Computed values

formula	space group	functional	total spin moment per formula unit [μB]
VO	P63/mmc	HSE06	0.00